DFT results

Q: What does PBE give for CsLiCoF4 [P4/mmm]?
A: The volume of the unit cell is 118.9 Å³ and the number of formula units Z is 1.

Task: estimate the r2SCAN+rVV10 result for Tl5ScO4 [P21/m].
Answer: volume of the unit cell 399.6 Å³ and number of formula units Z 2

Q: What does GFN1-xTB (tight binding) give for C3Si5 [P3m1]?
A: The volume of the unit cell is 109.7 Å³, the number of formula units Z is 1 and the volume per atom is 13.72 Å³.

Task: estimate the PBEsol result for La2ScFeO6 [Pm].
Answer: volume of the unit cell 149.3 Å³, number of atoms in the cell 10 and volume per atom 14.93 Å³